Calculated properties

Ti3Se [Cmcm] / HSE06 hybrid DFT / unit cell volume (Z = 4) 256.8 Å³ / volume per atom 16.05 Å³
ZnCaGe [P-6m2] / r2SCAN meta-GGA / unit cell volume 196.4 Å³ / number of formula units Z 3
BaPd2Sn2 [C2/m] / r2SCAN meta-GGA / unit cell volume 253.5 Å³ / number of atoms in the cell 10 / volume per atom 25.35 Å³
Hf3AlC2 MAX phase [P63/mmc] / r2SCAN meta-GGA / unit cell volume 182.9 Å³ / number of formula units Z 2
Al5IrCo4 [P4/mmm] / MACE-MPA-0 (machine-learned potential) / unit cell volume (Z = 1) 120.5 Å³
KCaAlTe3 [Cmcm] / r2SCAN+rVV10 / unit cell volume 817.4 Å³ / number of formula units Z 4
AlIn2P2As [P3m1] / DFT (PBEsol) / unit cell volume (6 atoms) 147.1 Å³
AlAg2Ti [Fm-3m] / DFT-LDA / unit cell volume (Z = 4) 249.7 Å³
In3ZnAsSe4 [P1] / r2SCAN+rVV10 / unit cell volume (Z = 1) 245.5 Å³
Ge5SnSiC [Cm] / DFT (PBEsol) / unit cell volume 328.6 Å³ / number of atoms in the cell 16 / volume per atom 20.53 Å³
PbAgSbTe3 [P3m1] / r2SCANh / unit cell volume 184.1 Å³ / number of formula units Z 1
SnNbPb2O6 [P4/mmm] / SevenNet-0 (machine-learned potential) / unit cell volume 140.5 Å³ / number of formula units Z 1
Sr3O2(O2) [Imm2] / r2SCAN meta-GGA / unit cell volume (14 atoms) 232.3 Å³
ScPaF8 [P-42c] / r2SCAN meta-GGA / unit cell volume 238.2 Å³ / number of atoms in the cell 20
Cu3Au-type MnNi3 / DFT (PBE) / unit cell volume (Z = 1) 46.14 Å³
Cu3Sr2Ge [R-3m] / r2SCAN meta-GGA / unit cell volume (hexagonal axes, 18 atoms) 355.5 Å³
NiRuTiSi3 [Pm] / DFT (PBEsol) / unit cell volume (12 atoms) 154.9 Å³ / volume per atom 12.91 Å³
V3Mo4 [I4/mmm] / PET-MAD-S 1.6 (machine-learned potential) / unit cell volume (14 atoms) 205.0 Å³ / volume per atom 14.65 Å³
V5Cr3O12 [I213] / r2SCAN+U / unit cell volume (80 atoms) 821.6 Å³
TcSn4Ti14CeO40 [P1] / r2SCAN meta-GGA / unit cell volume (60 atoms) 663.0 Å³
Ti2GaNaO6 [Amm2] / r2SCAN meta-GGA / unit cell volume 484.4 Å³ / number of atoms in the cell 40
CdSiP2 [Pna21] / r2SCAN+rVV10 / unit cell volume 337.9 Å³ / number of formula units Z 4 / volume per atom 21.12 Å³
Fe2As2SbP [C2/m] / MS0 / unit cell volume 368.9 Å³ / number of formula units Z 4
InCdSbTe [R3m] / HSEsol / unit cell volume (hexagonal axes, Z = 3) 407.8 Å³ / volume per atom 33.98 Å³
NbZrSc2N4 [R-3m] / r2SCAN meta-GGA / unit cell volume (hexagonal axes) 271.2 Å³ / number of atoms in the cell 24
Cs4Rb2PAs [P-6m2] / DFT (PBEsol) / unit cell volume 343.4 Å³ / number of atoms in the cell 8 / volume per atom 42.93 Å³
YO [P63/mmc] / MS-B86bl / unit cell volume 57.15 Å³ / number of atoms in the cell 4
ReNbTe4 [P-6m2] / rev-vdW-DF2 / unit cell volume (6 atoms) 155.5 Å³
RbCuZnS2 [I-4m2] / HSEsol / unit cell volume 205.0 Å³ / number of formula units Z 2
Rh2FeTe4 [P-1] / PET-OMat-S (machine-learned potential) / unit cell volume (Z = 1) 157.9 Å³ / volume per atom 22.56 Å³
MnMoNb6 [Fmmm] / r2SCAN meta-GGA / unit cell volume (Z = 4) 535.1 Å³
HfO [P-62m] / LAK / unit cell volume (Z = 3) 76.07 Å³